Formula; Symmetry; Theory; Result
Al1 Fe1 Sb6; C2/m; r2SCAN+rVV10; states at Fermi level with spin-orbit coupling 0.34 per eV per atom
Ge2 Pt3 Rh1; Pmc2_1; r²SCAN; states at Fermi level with spin-orbit coupling 0.26 per eV per atom
Ti5MoIr4; P4/mmm; r²SCAN; states at Fermi level with spin-orbit coupling 0.84 per eV per atom
Au4 Bi2 Sb1 Sn1; I4/mmm; r2SCAN+rVV10; states at Fermi level with spin-orbit coupling 0.42 per eV per atom
Ca1 O6 Ra2 Ru1; Fm-3m; r²SCAN; states at Fermi level with spin-orbit coupling 0.51 per eV per atom
Ba3Bi2ZnO9; P-3m1; r²SCAN; states at Fermi level with spin-orbit coupling 0.07 per eV per atom
Se12 Ta7; C2/m; r2SCAN+rVV10; states at Fermi level with spin-orbit coupling 0.38 per eV per atom
Hf2 Mg1 Ti1; P4/mmm; r²SCAN; "states at Fermi level with spin-orbit coupling 0.91 per eV per atom; cohesive energy with spin-orbit coupling 4.55 eV/atom"